Calculated properties

Compound	Symmetry	Theory	Result
ReAsF	P-6m2	PBE+D3(BJ)	conventional cell volume 87.98 Å³; number of formula units Z 2
Au7Ir3Zr5	Cmcm	r2SCAN meta-GGA	volume of the conventional unit cell 1091 Å³; number of atoms in the cell 60
AlNiDy	P-62m	r2SCAN meta-GGA	unit-cell volume (Z = 3) 160.1 Å³
NiMn2Sr2As3	P6_3/mmc	r2SCAN meta-GGA	unit cell volume 358.2 Å³; number of formula units Z 2
PdTa4	Fmmm	DFT (PBEsol)	conventional cell volume (20 atoms) 339.5 Å³
RhLiSe2	P-3m1	PET-OMAD-S (machine-learned potential)	volume of the unit cell (Z = 1) 69.89 Å³; volume per atom 17.47 Å³
Zn2PdBaSi	I4mm	HISS	volume of the unit cell (Z = 2) 208.2 Å³
MoBa3N4	Pbca	r2SCAN meta-GGA	volume of the unit cell (Z = 8) 1377 Å³
PdKCsSi2	P-6m2	HSE06 hybrid DFT	conventional cell volume 208.7 Å³; number of formula units Z 1
Sn2Au3Ge2	C2/m	DFT (PBEsol)	volume of the conventional unit cell 294.9 Å³; number of formula units Z 2
La2Au3Zn	Pmm2	r2SCAN meta-GGA	unit cell volume (6 atoms) 143.3 Å³; volume per atom 23.88 Å³
NbVO5	Cm	r2SCAN+rVV10	unit cell volume (Z = 2) 181.6 Å³